* RhSb3S8 (space group R-3m): r2SCAN+rVV10 shear modulus 23.0 GPa, Young's modulus 57.8 GPa, Poisson ratio 0.25, density 4.57 g/cm³, hydrostatic bulk modulus 31.5 GPa, universal anisotropy index 2.3
* YSi2 (space group I4/mmm): r2SCAN meta-GGA formation energy -0.26 eV/atom
* intermetallic V6Mn5Fe (space group Immm): r2SCAN meta-GGA density 6.63 g/cm³
* ordered Sr0.5Ca0.5Te (space group R-3m), evaluated at temperature T = 300 K: r2SCAN+rVV10 frequency below which heat is carried (50%) 56 cm-1, frequency below which heat is carried (90%) 94 cm-1
* copper nickel oxide (CuNiO2) (space group Pmmm), (3,3) superlattice: DFT (PBEsol) volume 10.1 Å³/atom
* intermetallic TiRhIrAl (space group F-43m): r2SCAN meta-GGA electrons per atom (filled shells, Al 3p) 2.3, band centre from the Fermi level (filled shells, Al 3p) -4.55 eV
* TlNO3-III (space group Pnma): r2SCAN meta-GGA field gradient Vzz (Tl) 2.38 ×10²¹ V/m², field gradient's asymmetry (Tl) 0.74
* calcium titanium carbide (CaTiC) (space group P4/nmm): r2SCAN meta-GGA volume 20.5 Å³/atom
* mercury zirconium selenide (HgZrSe2) (space group R-3m): r2SCAN+rVV10 electron density of states mass 0.93 m_e, effective density of conduction states at 300 K 2.3e+19 per cm³, distance to the next conduction band 2.16 eV, hole mass 0.33 m_e, hole density of states mass 2.0 m_e, effective density of valence states at 300 K 6.9e+19 per cm³
* beta-KBiS2: r2SCAN+rVV10 energy above hull 0.0 meV/atom, cohesive energy 3.36 eV/atom, density 4.84 g/cm³, formation energy with spin-orbit coupling -0.863 eV/atom
* BaAg2SiTe2S2 (space group C2): r2SCAN+rVV10 shifted to the HSE06 gap refractive index at 589 nm (perpendicular to the bc plane) 2.77, refractive index at 589 nm (along b) 2.95, refractive index at 589 nm (along c) 2.99
* intermetallic TaAu (space group Pmmn): DFT (PBEsol) Poisson's ratio (Hill average) 0.336, longitudinal speed of sound in a polycrystal 4.207 km/s, transverse speed of sound in a polycrystal 2.090 km/s, elastic Debye temperature 270.5 K
* P3121 Te(10-10) on P63/mmc WSe2(0001): r2SCAN+rVV10 work of separation 0.288 J/m², shortest distance across 3.50 Å, interface dipole -0.0159 eV
* yttrium germanide (Y5Ge3) (space group P63/mcm), Sc_{Y} center (8-fold site), 1 out of 20: DFT-LDA (remark: doubtful: it includes the strain energy of another functional's geometry) substitution energy 0.01 eV
* K4NaZn3F12 (space group Im-3m): r2SCAN meta-GGA field gradient Vzz (K) 0.09 ×10²¹ V/m², field gradient's asymmetry (K) 0.00, quadrupole coupling size (K) 0.134 MHz, highest NQR line (K) 0.067 MHz, field gradient Vzz (Na) 0.00 ×10²¹ V/m², field gradient Vzz (Zn) -2.44 ×10²¹ V/m²
* ordered Cd0.5Hg0.5Te (space group P4/mmm): DFT (PBEsol) elastic constant C13 31.88 GPa, elastic constant C33 115.0 GPa, elastic constant C44 16.27 GPa, Poisson's ratio (Hill average) 0.322, longitudinal speed of sound in a polycrystal 3.198 km/s, transverse speed of sound in a polycrystal 1.638 km/s